First-principles data

DFT-PBEsol predicts that orthorhombic Mn3Co2IrGe6 (Cmmm) has a cell volume of 349.1 Å³, a number of formula units Z of 2 and a volume per atom of 14.55 Å³.
DFT-PBEsol gives monoclinic TiMo3W2PtIr (Pm) a cell volume (8 atoms) of 121.8 Å³ and a volume per atom of 15.22 Å³.
DFT-PBEsol gives tetragonal CaHf2Pt3 (P4/mmm) a cell volume (6 atoms) of 115.8 Å³.
r2SCAN+D3(BJ) gives alpha-HgI2 (P42/nmc) a cell volume of 245.6 Å³ and a number of atoms in the cell of 6.
DFT (LDA) predicts that rhombohedral Sn2GePb2 (R-3m) has a cell volume (hexagonal axes) of 970.4 Å³ and a number of atoms in the cell of 30.
SevenNet-l3i5 (machine-learned potential) predicts that LaIr2Sn2 (I4/mmm) (remark: doubtful: it relaxed to a cell whose proportions differ from the given one's by over 8%) has a cell volume (10 atoms) of 227.1 Å³ and a volume per atom of 22.71 Å³.
rev-vdW-DF2 gives orthorhombic Mo5RuPtAl (Pmm2) a cell volume (Z = 1) of 121.0 Å³ and a volume per atom of 15.12 Å³.
r2SCAN+U predicts that triclinic MgMnV2O6 (P1) has a cell volume of 102.9 Å³ and a number of formula units Z of 1.
DFT-PBEsol predicts that orthorhombic BeMg2SSe2 (Imm2) has a cell volume of 259.4 Å³ and a number of formula units Z of 2.
DFT (r2SCAN) predicts that hexagonal CaPtGe (P63/mmc) has a cell volume of 127.5 Å³ and a number of atoms in the cell of 6.
DFT-PBE predicts that IrNiAs (P4/nmm) has a cell volume (Z = 2) of 82.84 Å³.
vdW-DF3-opt2 predicts that orthorhombic Al5As4Sb (Imm2) has a cell volume of 485.5 Å³ and a number of formula units Z of 2.
optB86b-vdW gives Pb2SnIF5 (P4mm) a cell volume of 173.6 Å³ and a number of formula units Z of 1.
PET-OMat-S (machine-learned potential) predicts that orthorhombic V3Ge2Sn (Imm2) (remark: doubtful: it relaxed to a cell whose proportions differ from the given one's by over 8%) has a cell volume (12 atoms) of 217.8 Å³ and a volume per atom of 18.15 Å³.
PBEsol+D3(BJ) predicts that half-Heusler MgCuSb has a cell volume of 222.8 Å³ and a number of formula units Z of 4.
PET-OMat-S (machine-learned potential) predicts that cubic K2LuCuI6 (Fm-3m) has a cell volume of 1605 Å³, a number of formula units Z of 4 and a volume per atom of 40.13 Å³.
DFT (r2SCAN) predicts that monoclinic Ag2TaNbO6 (P21/c) has a cell volume of 486.4 Å³ and a number of atoms in the cell of 40.
PBEsol+D3(BJ) gives trigonal MgSnSeO6 (P312) a cell volume of 100.6 Å³, a number of atoms in the cell of 9 and a volume per atom of 11.18 Å³.
DFT-PBEsol predicts that tetragonal BaSrTi2O6 (I4mm) has a cell volume of 246.5 Å³ and a number of atoms in the cell of 20.
DFT-PBEsol gives orthorhombic LaRhIn2 (Cmcm) a cell volume of 359.5 Å³ and a number of atoms in the cell of 16.
SevenNet-l3i5 (machine-learned potential) predicts that monoclinic Sr4PbTe4Se (Cm) has a cell volume (Z = 2) of 730.7 Å³.
DFT-PBEsol predicts that monoclinic KScSiSe2S2 (P21) has a cell volume of 338.0 Å³ and a number of formula units Z of 2.
DFT (r2SCAN) gives BeCd4Se5 (I-4) a cell volume of 520.6 Å³ and a number of atoms in the cell of 20.
DFT-PBEsol gives tetragonal BaZn2InSn (P4/nmm) a cell volume of 244.9 Å³, a number of formula units Z of 2 and a volume per atom of 24.49 Å³.
r2SCAN+rVV10 predicts that orthorhombic RhTeCl (Pmmn) has a cell volume of 139.5 Å³ and a number of formula units Z of 2.
r2SCAN+rVV10 predicts that hexagonal AlSe (P63/mmc) has a cell volume (8 atoms) of 200.3 Å³.
vdW-DF-cx gives hexagonal WMoN2Br2 (P-6m2) a cell volume of 87.24 Å³ and a number of atoms in the cell of 6.
CHGNet 0.3.0 (machine-learned potential) predicts that HfN (P63/mmc) has a cell volume (4 atoms) of 46.66 Å³ and a volume per atom of 11.66 Å³.
DFT (r2SCAN) gives Zn4BeO5 (Imm2) a cell volume of 213.0 Å³ and a number of formula units Z of 2.
r2SCAN+D3(BJ) predicts that tetragonal LiCuBr2 (P-4m2) has a cell volume (Z = 1) of 89.32 Å³ and a volume per atom of 22.33 Å³.
DFT-PBEsol gives Ba4HfSnRu2O12 (R-3m) a cell volume (hexagonal axes) of 852.0 Å³ and a number of formula units Z of 3.
PET-OMat-S (machine-learned potential) predicts that BaPbHfZrO6 (Pmmm) has a cell volume (10 atoms) of 147.6 Å³.